Simulation summary

Formula & Symmetry & Method & Remark & Result \\
\hline
C₈H₈N₆O₁₂ & P-1 & r2SCAN+rVV10 & - & conventional cell volume (68 atoms) 720.8 Å³; volume per atom 10.60 Å³ \\
Ag16ZnBe7Ge8S32 & I-4 & r2SCANh & - & volume of the conventional unit cell (Z = 2) 2552 Å³ \\
L10 NiFe & P4/mmm & PBEsol & - & volume of the conventional unit cell (2 atoms) 21.56 Å³ \\
AgPd₂Sn & F-43m & PBE & - & unit cell volume 277.0 Å³; number of formula units Z 4; volume per atom 17.31 Å³ \\
AgHg₂AlSe₄ & I-42m & r2SCAN+rVV10 & - & unit cell volume (Z = 2) 424.8 Å³ \\
fluorite CeO₂ & - & LDA & - & volume of the unit cell 153.8 Å³; number of formula units Z 4; volume per atom 12.82 Å³ \\
HfNb₃CN₂ & Imm2 & r²SCAN & - & unit cell volume 175.0 Å³; number of atoms in the cell 14 \\
BeBrCl & Cmc21 & r2SCAN+rVV10 & - & unit cell volume (12 atoms) 268.1 Å³; volume per atom 22.34 Å³ \\
CuBeGaCl₆ & Cc & r²SCAN & - & unit-cell volume 1203 Å³; number of formula units Z 4; volume per atom 33.42 Å³ \\
L12 TiNi₃ & Pm-3m & EAM (force field) & - & unit cell volume 48.80 Å³; number of atoms in the cell 4 \\
ScAlCO & R-3m & MACE-MPA-0 (machine-learned potential) & - & unit-cell volume (hexagonal axes) 280.6 Å³; number of atoms in the cell 24; volume per atom 11.69 Å³ \\
MoPt₂ & Cmmm & r²SCAN & - & volume of the unit cell 92.25 Å³; number of atoms in the cell 6 \\
WV2SnS8 & P2/m & HSE06+D3(BJ) & doubtful: the cell isn't fully relaxed & volume of the unit cell 220.4 Å³; number of atoms in the cell 12 \\
Y₂Ni₂Pt₅Ga & P4/mbm & r²SCAN & - & cell volume (Z = 2) 326.2 Å³ \\
cubic perovskite LaAlO₃ & - & PBEsol & - & cell volume (Z = 1) 53.48 Å³ \\
TiWCoNi & Pmmm & r²SCAN & - & unit-cell volume (Z = 1) 51.51 Å³ \\
CdZn₅S₅Se & P3m1 & PBEsol & - & conventional cell volume (12 atoms) 247.0 Å³ \\
Ge₃Sn₅ & R3m & LDA & - & unit cell volume (hexagonal axes) 716.2 Å³; number of formula units Z 3 \\
BaCuGaGe₂ & I-4m2 & PBEsol & - & unit-cell volume 204.7 Å³; number of atoms in the cell 10 \\
Sn2SiGeSe8 & Pmmm & PBEsol & - & unit cell volume 299.2 Å³; number of formula units Z 1 \\
V2O5 & P4 & r2SCAN+rVV10 & - & volume of the unit cell 170.1 Å³; number of formula units Z 2; volume per atom 12.15 Å³ \\
KAsS₂ & P-3m1 & r²SCAN & - & unit cell volume 92.52 Å³; number of formula units Z 1 \\
ordered Mn₂Ga₀.₅In₀.₅ & Cmmm & r²SCAN & - & cell volume (12 atoms) 152.3 Å³; volume per atom 12.69 Å³ \\
ScInN₂ & R3m & PET-OMat-S (machine-learned potential) & - & unit cell volume (hexagonal axes) 184.4 Å³; number of formula units Z 3; volume per atom 15.36 Å³ \\